Computed values

r2SCAN+U+rVV10 run on triclinic RbCoMnCl6 (No. 1) finished: Curie-Weiss temperature θ_CW = 9.8 K